Calculated properties

When Pd2Cd (P63/mmc) is calculated with PBE, the unit-cell volume (24 atoms) is 424.9 Å³ and the volume per atom is 17.70 Å³.
When geikielite (MgTiO3) is calculated with r2SCAN, the unit-cell volume (hexagonal axes, Z = 6) is 307.0 Å³ and the volume per atom is 10.23 Å³.